[r²SCAN] Mn3Sn2 in Pnma, orthorhombic: phonon entropy Sph(50 K) = 20.0 J/(mol K), phonon entropy Sph(100 K) = 64.0 J/(mol K), phonon entropy Sph(200 K) = 134.0 J/(mol K), phonon entropy Sph(298 K) = 180.5 J/(mol K), phonon entropy Sph(600 K) = 265.5 J/(mol K), phonon entropy Sph(1000 K) = 328.5 J/(mol K)
[r²SCAN] AgCu2PSe4 in I-42m, tetragonal: phonon entropy Sph(50 K) = 54.4 J/(mol K), phonon entropy Sph(100 K) = 128.0 J/(mol K), phonon entropy Sph(200 K) = 237.6 J/(mol K), phonon entropy Sph(298 K) = 310.4 J/(mol K), phonon entropy Sph(600 K) = 445.6 J/(mol K), phonon entropy Sph(1000 K) = 546.4 J/(mol K)
[r2SCAN+U] CaNi2Fe(PO4)3 in Imma, orthorhombic: phonon entropy Sph(50 K) = 13 J/(mol K), phonon entropy Sph(100 K) = 65 J/(mol K), phonon entropy Sph(200 K) = 192 J/(mol K), phonon entropy Sph(298 K) = 302 J/(mol K), phonon entropy Sph(600 K) = 560 J/(mol K), phonon entropy Sph(1000 K) = 783 J/(mol K)
[r²SCAN] SrCaLaSbO6 in Pc, monoclinic: phonon entropy Sph(50 K) = 16 J/(mol K), phonon entropy Sph(100 K) = 58 J/(mol K), phonon entropy Sph(200 K) = 147 J/(mol K), phonon entropy Sph(298 K) = 220 J/(mol K), phonon entropy Sph(600 K) = 374 J/(mol K), phonon entropy Sph(1000 K) = 497 J/(mol K)
[r²SCAN] BaY2PtO5 in P4/mbm, tetragonal: phonon entropy Sph(50 K) = 18.0 J/(mol K), phonon entropy Sph(100 K) = 65.7 J/(mol K), phonon entropy Sph(200 K) = 155.7 J/(mol K), phonon entropy Sph(298 K) = 225.0 J/(mol K), phonon entropy Sph(600 K) = 366.3 J/(mol K), phonon entropy Sph(1000 K) = 477.0 J/(mol K)
[r2SCAN+rVV10] NbSeI in R3m, rhombohedral: phonon entropy Sph(50 K) = 13.5 J/(mol K), phonon entropy Sph(100 K) = 39.9 J/(mol K), phonon entropy Sph(200 K) = 81.3 J/(mol K), phonon entropy Sph(298 K) = 108.6 J/(mol K), phonon entropy Sph(600 K) = 159.6 J/(mol K), phonon entropy Sph(1000 K) = 197.4 J/(mol K)
[r²SCAN] open-framework silicon (Si24) in Cmcm, orthorhombic: phonon entropy Sph(50 K) = 0.10 k_B per atom, phonon entropy Sph(100 K) = 0.48 k_B per atom, phonon entropy Sph(200 K) = 1.44 k_B per atom, phonon entropy Sph(298 K) = 2.30 k_B per atom, phonon entropy Sph(600 K) = 4.14 k_B per atom, phonon entropy Sph(1000 K) = 5.62 k_B per atom [experiment: Si (diamond, Fd-3m): standard entropy 18.8 J/(mol K) (298 K)]
[r²SCAN] Rb3ZnH5 in I4/mcm, tetragonal: phonon entropy Sph(50 K) = 50.4 J/(mol K), phonon entropy Sph(100 K) = 108.0 J/(mol K), phonon entropy Sph(200 K) = 184.5 J/(mol K), phonon entropy Sph(298 K) = 240.3 J/(mol K), phonon entropy Sph(600 K) = 360.0 J/(mol K), phonon entropy Sph(1000 K) = 461.7 J/(mol K)
[r²SCAN] Sr2BiAlS5 in Cmc21, orthorhombic: phonon entropy Sph(50 K) = 36.0 J/(mol K), phonon entropy Sph(100 K) = 104.4 J/(mol K), phonon entropy Sph(200 K) = 216.9 J/(mol K), phonon entropy Sph(298 K) = 296.1 J/(mol K), phonon entropy Sph(600 K) = 446.4 J/(mol K), phonon entropy Sph(1000 K) = 558.9 J/(mol K)
[r²SCAN] PtP2O7 in P21/c: phonon entropy Sph(50 K) = 9 J/(mol K), phonon entropy Sph(100 K) = 34 J/(mol K), phonon entropy Sph(200 K) = 92 J/(mol K), phonon entropy Sph(298 K) = 146 J/(mol K), phonon entropy Sph(600 K) = 275 J/(mol K), phonon entropy Sph(1000 K) = 389 J/(mol K)
[r2SCAN+U] Sr3Fe3NbSi2O14 in P321, trigonal: phonon entropy Sph(50 K) = 41 J/(mol K), phonon entropy Sph(100 K) = 138 J/(mol K), phonon entropy Sph(200 K) = 322 J/(mol K), phonon entropy Sph(298 K) = 474 J/(mol K), phonon entropy Sph(600 K) = 807 J/(mol K), phonon entropy Sph(1000 K) = 1083 J/(mol K)
[r²SCAN] Hf7ZrO16 in P-1, triclinic: phonon entropy Sph(50 K) = 24 J/(mol K), phonon entropy Sph(100 K) = 103 J/(mol K), phonon entropy Sph(200 K) = 283 J/(mol K), phonon entropy Sph(298 K) = 444 J/(mol K), phonon entropy Sph(600 K) = 802 J/(mol K), phonon entropy Sph(1000 K) = 1092 J/(mol K)
[r2SCAN+U] Mn3Cr3O8 in C2/m, monoclinic: phonon entropy Sph(50 K) = 8 J/(mol K), phonon entropy Sph(100 K) = 41 J/(mol K), phonon entropy Sph(200 K) = 136 J/(mol K), phonon entropy Sph(298 K) = 227 J/(mol K), phonon entropy Sph(600 K) = 434 J/(mol K), phonon entropy Sph(1000 K) = 605 J/(mol K)
[r2SCAN+U] MgCoPdO4 in Imma, orthorhombic: phonon entropy Sph(50 K) = 4.9 J/(mol K), phonon entropy Sph(100 K) = 22.4 J/(mol K), phonon entropy Sph(200 K) = 70.7 J/(mol K), phonon entropy Sph(298 K) = 117.6 J/(mol K), phonon entropy Sph(600 K) = 221.2 J/(mol K), phonon entropy Sph(1000 K) = 306.6 J/(mol K)
[r²SCAN] Ca2ZrS4 in Pbam, orthorhombic: phonon entropy Sph(50 K) = 17.5 J/(mol K), phonon entropy Sph(100 K) = 60.9 J/(mol K), phonon entropy Sph(200 K) = 144.9 J/(mol K), phonon entropy Sph(298 K) = 205.8 J/(mol K), phonon entropy Sph(600 K) = 322.7 J/(mol K), phonon entropy Sph(1000 K) = 410.2 J/(mol K)
[r²SCAN] BaAlGeH in P3m1, trigonal: phonon entropy Sph(50 K) = 13.6 J/(mol K), phonon entropy Sph(100 K) = 39.6 J/(mol K), phonon entropy Sph(200 K) = 79.6 J/(mol K), phonon entropy Sph(298 K) = 108.0 J/(mol K), phonon entropy Sph(600 K) = 165.6 J/(mol K), phonon entropy Sph(1000 K) = 212.8 J/(mol K)